Computed values

formula, space group, functional, remark, result
HfTi3Pt6Ni6, No. 42, DFT-PBEsol, -, conventional cell volume 855.8 Å³; number of formula units Z 4
TaVOs, No. 107, DFT-r2SCAN, -, conventional cell volume (6 atoms) 89.94 Å³; volume per atom 14.99 Å³
In2NiCu, No. 123, rMS-RPBEl, -, unit cell volume (Z = 1) 63.79 Å³
PtMn2, No. 71, DFT (LDA), not the ground state; doubtful, conventional cell volume (6 atoms) 70.43 Å³